r2SCAN meta-GGA gives AgIn5 (Cmmm) a real part of the dielectric constant at a wavelength of 633 nm of -40 and an imaginary part of the dielectric function at 633 nm of 16. HSE06 hybrid DFT gives AgTaWMo (Cmm2) a calculated band-gap energy of 0.00 eV. r2SCAN meta-GGA predicts that silicon replacing germanium in O-Ge glass (33.3 at.% Ge, balance O) (avg. over sites, EF = 0 at the VBM, Δμ_Si = Δμ_Ge = 0 relative to the elements) (remark: the same calculation in HSE06 failed its lab check; a learned potential made the glass) has an E_f (q = +1) of -3.59 eV, an E_f (q = 0) of -3.68 eV and an E_f (q = -2) of 4.70 eV. r2SCAN meta-GGA gives Sr2Zn3In4Al (P-4m2) a mean Bader charge on strontium atoms of 1.38 e, a mean Bader charge on zinc atoms of -0.36 e, a mean Bader charge on indium atoms of -0.55 e and a mean Bader charge on aluminum atoms of 0.54 e. r2SCAN+U gives lanthanum titanium trioxide (LaTiO3) (R-3c) an incompressibility of 178 GPa. DFT (PBEsol) gives Ba2MgCdAu4Zn4 (C2/m) (at the lattice parameters of Ba2MgInAu4Zn4) a D(E) averaged from about 0.4 eV below to about 0.4 eV above EF of 0.445 states/eV per atom. r2SCAN meta-GGA predicts that TmYPd(001) (Pnma) has a r2SCAN molecular adsorption energy of CH4 of -0.19 eV. LAK gives Tl3AsSe3 (R3m) a lattice parameter a of 10.460 Å and a lattice parameter c of 7.371 Å. Experiment gives it a = 9.8, c = 7.08 Å. r2SCAN+rVV10 predicts that C26H38N4NiO4 (P-1) has a V/N of 8.2 Å³/atom. HISS+SOC predicts that CdSn2Se2Te (P3m1) has a V/N of 28.5 Å³/atom. r2SCAN+U gives copper(I) ferrite (CuFeO2) (I-42d) an incompressibility of 132 GPa. When CuFeO2 (delafossite) is measured, the bulk modulus is 156 GPa (powder, 3rd-order Birch-Murnaghan fit to 10 GPa, high-pressure XRD). r2SCAN meta-GGA predicts that YWN3 (Pm) (at a temperature of 600 K) has a cubic anharmonic force as a percentage of the harmonic force at classical thermal displacements of 18, a percent 4-phonon contribution to τ⁻¹ of heat-carrying phonons of 8 and a tunnelling contribution as a percentage of thermal conductivity of 3.